Q: What does r²SCAN+rVV10 shifted to the HSE06 gap give for Ba2InSe4 (P-1)?
A: The refractive index at long wavelengths is 2.36, the electronic permittivity is 5.58, the refractive index at 589 nm is 2.53, the birefringence at long wavelengths is 0.058, the birefringence at 589 nm is 0.091 and the onset of direct absorption at 1 per μm is 2.34 eV.

Task: estimate the r²SCAN+rVV10 with HSE06 band edges result for a Li interstitial (Li$_{\mathrm{i}}$) in Au(SeO$_3$)Cl (P-1, #2) (assuming phase equilibrium with the bulk decomposition products) (remark: further charges may be stable).
Answer: formation energy with Fermi level at valence band top (charge +1) -0.94 eV

Q: What does r²SCAN+rVV10 give for a neutral S vacancy (VS) in Ba$_2$YGaS$_5$ (P-1, #2) (Wyckoff 2i, x = -0.01, y = 0.24, z = 0.49, sulfur-rich growth)?
A: The defect formation energy is 2.70 eV.

Task: estimate the PET-MAD-S 1.6 (machine-learned potential) result for YInF$_4$ (C2/c, #15).
Answer: volume 18.5 Å³/atom